Computed values

We ran r2SCAN on tetragonal LaTcRhSi2 [I-4m2] and found that its E_hull is 0.0 meV atom⁻¹, its E_coh per atom is 5.94 eV per atom, its DOS(EF) is 0.46 per eV per atom, its unrenormalised electronic heat capacity coefficient is 5.45 mJ/(mol K²) and its crystallographic density Dx is 7.28 g/cm³.